SrCoO(AsO₄) (C2/c, No. 15) by r2SCAN+U -> maximum on-site magnetic moment 2.83 μ_B, saturation magnetization 0.00 T, energy of the lowest non-ferromagnetic order relative to the ferromagnetic state -201 meV per magnetic atom
Im3̄m niobium(100)/Pmc2₁ AlGaN₂(010) [wurtzite (10-10)] by r2SCAN+rVV10 -> shortest interatomic distance across the interface 2.16 Å, interface dipole -0.21 eV